Computed values

- Gd3Ga5O12 (space group Ia-3d): AM05 cell volume V 1893 Å³, number of formula units Z 8
- Cs2CuSbF6 (space group P4/mmm): DFT-PBEsol unit cell volume (Z = 1) 193.9 Å³